Calculated properties

According to PBEsol+DMFT, tetragonal Hf$_{2}$RuTa [P4/mmm] has a coefficient of the T-linear term in the electronic heat capacity of 8.900 mJ/(mol K²).
According to PBEsol+DMFT, cubic NRuV$_{3}$ [Pm$\bar{3}$m] has a coefficient of the T-linear term in the electronic heat capacity of 12.690 mJ/(mol K²).